First-principles data

When hcp Co (P6$_{3}$/mmc, no. 194) is calculated with r2SCAN meta-GGA, the unit cell volume is 21.20 Å³ and the number of atoms in the cell is 2.
We ran PBEsol+U on CuLaO$_{2}$ (C2/m, no. 12) and found that its unit cell volume (Z = 2) is 142.8 Å³.
When Ca$_{4}$Ge$_{3}$N$_{8}$Ti (P$\bar{4}$, no. 81) is calculated with r2SCAN meta-GGA, the unit cell volume is 215.8 Å³, the number of formula units Z is 1 and the volume per atom is 13.49 Å³.
When NiSr$_{2}$Zn (R3m, no. 160) is calculated with r²SCAN+rVV10, the unit cell volume (hexagonal axes) is 368.8 Å³ and the number of formula units Z is 3.
When Ti15Sn4WO40 (P1) is calculated with r²SCANh, the unit cell volume (Z = 1) is 644.4 Å³.
We ran r2SCAN meta-GGA on CuKNd$_{2}$S$_{4}$ (Cmcm, no. 63) and found that its unit cell volume (32 atoms) is 789.4 Å³.
We ran DFT (PBE) on Hg$_{2}$Nb$_{2}$O$_{7}$ pyrochlore and found that its unit cell volume is 1175 Å³ and its number of atoms in the cell is 88.
We ran r2SCAN meta-GGA on MgO$_{12}$Re$_{2}$Sr$_{4}$ (R$\bar{3}$m, no. 166) and found that its unit cell volume (hexagonal axes, 57 atoms) is 710.8 Å³.
We ran rev-vdW-DF2 on NbSi$_{4}$TiW$_{2}$ (Pmm2, no. 25) and found that its unit cell volume (8 atoms) is 120.9 Å³ and its volume per atom is 15.11 Å³.
When zircon-type AsO$_{4}$Y is calculated with DFT (PBEsol), the unit cell volume (24 atoms) is 314.3 Å³.
We ran HSE06 hybrid DFT on BaO$_{3}$Pu (Pm$\bar{3}$m, no. 221) and found that its unit cell volume is 84.42 Å³, its number of formula units Z is 1 and its volume per atom is 16.88 Å³.
When MgPb$_{2}$Se$_{4}$Sn (P2/m, no. 10) is calculated with HSE06 hybrid DFT, the unit cell volume is 213.4 Å³ and the number of atoms in the cell is 8.
We ran r2SCAN meta-GGA on MgSbF5 (P4/n) and found that its unit cell volume is 221.9 Å³ and its number of atoms in the cell is 14.
We ran DFT-LDA on Cd$_{5}$La (P6/mmm, no. 191) and found that its unit cell volume is 133.9 Å³, its number of atoms in the cell is 6 and its volume per atom is 22.32 Å³.
When Li2LaScHg2Sb4 (P-3m1) is calculated with r2SCAN meta-GGA, the unit cell volume is 267.4 Å³ and the number of atoms in the cell is 10.
When AsBiLu$_{2}$O$_{8}$ (C2, no. 5) is calculated with SevenNet-0 (machine-learned potential), the unit cell volume (24 atoms) is 297.7 Å³.
When Hg$_{3}$STe$_{2}$ (C2, no. 5) is calculated with r2SCAN meta-GGA, the unit cell volume is 370.1 Å³, the number of formula units Z is 2 and the volume per atom is 30.84 Å³.
We ran r2SCAN meta-GGA on Be$_{3}$Co (I4/mmm, no. 139) and found that its unit cell volume is 133.0 Å³, its number of formula units Z is 4 and its volume per atom is 8.310 Å³.
We ran DFT (PBEsol) on TaPbSeS (C2/m) and found that its unit cell volume is 718.7 Å³ and its number of atoms in the cell is 32.
We ran DFT (PBEsol) on O$_{4}$SiSn (P6$_{3}$mc, no. 186) and found that its unit cell volume is 268.9 Å³ and its number of formula units Z is 2.
When rock-salt AsSc is calculated with MACE-MPA-0 (machine-learned potential), the unit cell volume (8 atoms) is 165.6 Å³.
When Tl2HgBr4 (C2/m) is calculated with PET-MAD-S 1.6 (machine-learned potential), the unit cell volume (14 atoms) is 487.4 Å³.
When AlAsGa$_{2}$N$_{4}$ (P$\bar{4}$m2, no. 115) is calculated with DFT-LDA, the unit cell volume is 94.12 Å³ and the number of formula units Z is 1.
We ran DFT (PBEsol) on AlAsGa$_{3}$P$_{3}$ (R3m, no. 160) and found that its unit cell volume (hexagonal axes) is 499.1 Å³, its number of atoms in the cell is 24 and its volume per atom is 20.79 Å³.
We ran DFT (PBE) on HfO$_{6}$Sr$_{2}$Ti (I4/m, no. 87) and found that its unit cell volume is 261.6 Å³ and its number of atoms in the cell is 20.
When MgNa$_{2}$Sn (P6$_{3}$/mmc, no. 194) is calculated with r²SCAN+rVV10, the unit cell volume is 217.9 Å³ and the number of atoms in the cell is 8.
We ran PET-OMat-S (machine-learned potential) on half-Heusler CoGeV and found that its unit cell volume is 167.7 Å³ and its number of atoms in the cell is 12.
We ran PET-OMAD-S (machine-learned potential) on AuMg$_{2}$N (R3m, no. 160) and found that its unit cell volume (hexagonal axes, Z = 3) is 170.8 Å³.
We ran PET-OMAD-S (machine-learned potential) on HfO$_{4}$Zr (P2$_{1}$, no. 4) and found that its unit cell volume is 132.8 Å³ and its number of atoms in the cell is 12.
We ran DFT (PBEsol) on Ba$_{2}$O$_{6}$PbZr (I4/m, no. 87) and found that its unit cell volume (Z = 2) is 299.9 Å³ and its volume per atom is 15.00 Å³.
We ran PBE+D3 on rock-salt BP and found that its unit cell volume (8 atoms) is 78.92 Å³.
We ran r2SCAN meta-GGA on Mg8Pt4Pd2ZnAu (P2/m) and found that its unit cell volume is 254.9 Å³, its number of atoms in the cell is 16 and its volume per atom is 15.93 Å³.